Computed values

At the r2SCAN-L level, NbRuCu in I4mm shows a volume of the unit cell (Z = 2) of 88.49 Å³.